{"compound": "calcium zirconium ruthenium oxide (CaZrRuO6)", "space_group": "P-31c, No. 163", "method": "r2SCAN", "mean Bader charge on calcium atoms [e]": 1.66, "mean Bader charge on zirconium atoms [e]": 2.65, "mean Bader charge on ruthenium atoms [e]": 2.26, "mean Bader charge on oxygen atoms [e]": -1.10}
{"compound": "ZrV(PO4)3", "space_group": "R3c, No. 161", "method": "r2SCAN", "mean Bader charge on zirconium atoms [e]": 2.84, "mean Bader charge on vanadium atoms [e]": 2.48, "mean Bader charge on phosphorus atoms [e]": 3.92, "mean Bader charge on oxygen atoms [e]": -1.42}
{"compound": "nickel gold fluoride (NiAuF6)", "space_group": "C2/c, No. 15", "method": "r2SCAN+U", "mean Bader charge on nickel atoms [e]": 1.57, "mean Bader charge on gold atoms [e]": 1.91, "mean Bader charge on fluorine atoms [e]": -0.58}
{"compound": "Zr-Co-Bi compound Zr2CoBi", "space_group": "P2_1/m, No. 11", "method": "r2SCAN", "mean Bader charge on zirconium atoms [e]": 1.37, "mean Bader charge on cobalt atoms [e]": -1.53, "mean Bader charge on bismuth atoms [e]": -1.22}
{"compound": "C14H14I2N2O2Pt", "space_group": "P21/c", "method": "r2SCAN+rVV10", "mean Bader charge on nitrogen atoms [e]": -1.28, "mean Bader charge on hydrogen atoms [e]": 0.09, "mean Bader charge on platinum atoms [e]": 0.42, "mean Bader charge on carbon atoms [e]": 0.28, "mean Bader charge on oxygen atoms [e]": -1.19, "mean Bader charge on iodine atoms [e]": -0.34}
{"compound": "rubidium lead oxide (Rb2Pb3O6)", "space_group": "C2/m, No. 12", "method": "r2SCAN", "mean Bader charge on rubidium atoms [e]": 0.86, "mean Bader charge on lead atoms [e]": 1.78, "mean Bader charge on oxygen atoms [e]": -1.18}
{"compound": "La3Cu4Si4", "space_group": "Immm", "method": "r2SCAN", "mean Bader charge on lanthanum atoms [e]": 1.46, "mean Bader charge on copper atoms [e]": -0.24, "mean Bader charge on silicon atoms [e]": -0.86}
{"compound": "Ni2RhPt9", "space_group": "P4/mmm", "method": "r2SCAN", "mean Bader charge on nickel atoms [e]": 0.55, "mean Bader charge on rhodium atoms [e]": 0.30, "mean Bader charge on platinum atoms [e]": -0.16}
{"compound": "Mg-In-Al compound Mg5In2Al", "space_group": "I4/mmm, No. 139", "method": "r2SCAN", "mean Bader charge on magnesium atoms [e]": 1.28, "mean Bader charge on indium atoms [e]": -1.30, "mean Bader charge on aluminum atoms [e]": -3.80}
{"compound": "CaY2As2", "space_group": "P4/mbm", "method": "r2SCAN", "mean Bader charge on yttrium atoms [e]": 1.56, "mean Bader charge on arsenic atoms [e]": -1.97}
{"compound": "Rh4Pt", "space_group": "Immm", "method": "r2SCAN", "mean Bader charge on rhodium atoms [e]": 0.06, "mean Bader charge on platinum atoms [e]": -0.26}
{"compound": "Y2Ag3ScTe6", "space_group": "C2/m", "method": "r2SCAN+rVV10", "mean Bader charge on silver atoms [e]": 0.28, "mean Bader charge on yttrium atoms [e]": 1.84, "mean Bader charge on scandium atoms [e]": 1.69, "mean Bader charge on tellurium atoms [e]": -1.03}
{"compound": "NbSbO4", "space_group": "Pnna, No. 52", "method": "r2SCAN", "mean Bader charge on niobium atoms [e]": 2.89, "mean Bader charge on antimony atoms [e]": 2.03, "mean Bader charge on oxygen atoms [e]": -1.23}
{"compound": "lanthanum aluminum oxide (La9Al3O2)", "space_group": "P-3m1, No. 164", "method": "r2SCAN", "mean Bader charge on lanthanum atoms [e]": 0.94, "mean Bader charge on aluminum atoms [e]": -1.71, "mean Bader charge on oxygen atoms [e]": -1.47}
{"compound": "LaPd8Pt4", "space_group": "I4/mmm", "method": "r2SCAN", "mean Bader charge on lanthanum atoms [e]": 1.77, "mean Bader charge on palladium atoms [e]": -0.06, "mean Bader charge on platinum atoms [e]": -0.33}
{"compound": "Ir-Zn compound Ir3Zn", "space_group": "Imm2, No. 44", "method": "r2SCAN", "mean Bader charge on iridium atoms [e]": -0.23, "mean Bader charge on zinc atoms [e]": 0.70}
{"compound": "lithium zinc iron fluoride (LiZnFeF6)", "space_group": "P321, No. 150", "method": "r2SCAN+U", "mean Bader charge on lithium atoms [e]": 0.92, "mean Bader charge on zinc atoms [e]": 1.55, "mean Bader charge on iron atoms [e]": 2.15, "mean Bader charge on fluorine atoms [e]": -0.77}
{"compound": "thallium gold hafnium telluride (TlAuHfTe3)", "space_group": "P2_1/m, No. 11", "method": "r2SCAN+rVV10", "mean Bader charge on thallium atoms [e]": 0.50, "mean Bader charge on gold atoms [e]": -0.37, "mean Bader charge on hafnium atoms [e]": 1.83, "mean Bader charge on tellurium atoms [e]": -0.66}
{"compound": "arsenic dioxide", "space_group": "Pnma, No. 62", "method": "r2SCAN+rVV10", "mean Bader charge on arsenic atoms [e]": 2.37, "mean Bader charge on oxygen atoms [e]": -1.18}
{"compound": "Ag-Zn-Sn compound Ag6ZnSn", "space_group": "P-1, No. 2", "method": "r2SCAN", "mean Bader charge on silver atoms [e]": -0.10, "mean Bader charge on zinc atoms [e]": 0.31, "mean Bader charge on tin atoms [e]": 0.31}
{"compound": "Fe-Pd-Al compound FePd12Al3", "space_group": "P4/mmm, No. 123", "method": "r2SCAN", "mean Bader charge on iron atoms [e]": 0.85, "mean Bader charge on palladium atoms [e]": -0.51, "mean Bader charge on aluminum atoms [e]": 1.74}
{"compound": "Ba-Sr-Al-Sn compound Ba2Sr3Al5Sn", "space_group": "P-6m2, No. 187", "method": "r2SCAN", "mean Bader charge on barium atoms [e]": 0.99, "mean Bader charge on strontium atoms [e]": 1.27, "mean Bader charge on aluminum atoms [e]": -0.70, "mean Bader charge on tin atoms [e]": -2.32}
{"compound": "holmium thiophosphate", "space_group": "I4_1/acd, No. 142", "method": "r2SCAN", "mean Bader charge on holmium atoms [e]": 2.02, "mean Bader charge on phosphorus atoms [e]": 1.68, "mean Bader charge on sulfur atoms [e]": -0.93}
{"compound": "PdGe12Si16P3", "space_group": "P1, No. 1", "method": "r2SCAN", "mean Bader charge on palladium atoms [e]": -0.49, "mean Bader charge on germanium atoms [e]": -0.12, "mean Bader charge on silicon atoms [e]": 0.27, "mean Bader charge on phosphorus atoms [e]": -0.80}
{"compound": "zirconium copper oxide (Zr6CuO)", "space_group": "P-1, No. 2", "method": "r2SCAN", "mean Bader charge on zirconium atoms [e]": 0.51, "mean Bader charge on copper atoms [e]": -1.57, "mean Bader charge on oxygen atoms [e]": -1.49}
{"compound": "magnesium silicide (Mg15Si)", "space_group": "P-6m2, No. 187", "method": "r2SCAN", "mean Bader charge on silicon atoms [e]": -2.89}
{"compound": "Ti-V-Zn compound Ti5VZn4", "space_group": "P4/mmm, No. 123", "method": "r2SCAN", "mean Bader charge on titanium atoms [e]": 1.02, "mean Bader charge on vanadium atoms [e]": -0.67, "mean Bader charge on zinc atoms [e]": -1.10}
{"compound": "Sr4AsSe2Cl", "space_group": "I4/mmm, No. 139", "method": "r2SCAN+rVV10", "mean Bader charge on strontium atoms [e]": 1.48, "mean Bader charge on arsenic atoms [e]": -2.01, "mean Bader charge on selenium atoms [e]": -1.52, "mean Bader charge on chlorine atoms [e]": -0.90}
{"compound": "Pd-In compound PdIn4", "space_group": "P4/mmm, No. 123", "method": "r2SCAN", "mean Bader charge on palladium atoms [e]": -0.89, "mean Bader charge on indium atoms [e]": 0.22}
{"compound": "rubidium cerium praseodymium selenide (Rb3CePr2Se6)", "space_group": "C2/m, No. 12", "method": "r2SCAN+rVV10", "mean Bader charge on rubidium atoms [e]": 0.79, "mean Bader charge on cerium atoms [e]": 1.82, "mean Bader charge on praseodymium atoms [e]": 1.90, "mean Bader charge on selenium atoms [e]": -1.33}
{"compound": "platinum silver antimonide (Pt14AgSb)", "space_group": "Cmmm, No. 65", "method": "r2SCAN", "mean Bader charge on platinum atoms [e]": -0.09, "mean Bader charge on silver atoms [e]": 0.26, "mean Bader charge on antimony atoms [e]": 0.99}
{"compound": "PdGe13Si17P", "space_group": "P1, No. 1", "method": "r2SCAN", "mean Bader charge on palladium atoms [e]": -0.74, "mean Bader charge on germanium atoms [e]": -0.15, "mean Bader charge on silicon atoms [e]": 0.21, "mean Bader charge on phosphorus atoms [e]": -0.87}